DFT results

| Crystal | Space group | Theory | Bader partial charge averaged over Mg sites [e] | Bader partial charge averaged over In sites [e] | Bader partial charge averaged over Sn sites [e] |
|---|---|---|---|---|---|
| intermetallic Mg8In3Sn2 | No. 65 | r2SCAN meta-GGA | 1.47 | -2.00 | -2.86 |